Simulation summary

Cs2CdH2Br6 (#12) | r²SCAN+rVV10 shifted to the HSE06 gap | refractive index in the long-wavelength limit: 1.80 | electronic dielectric constant: 3.24 | refractive index at 589 nm: 1.84 | birefringence in the long-wavelength limit: 0.097 | birefringence at 589 nm: 0.107 | Abbe number Vd: 28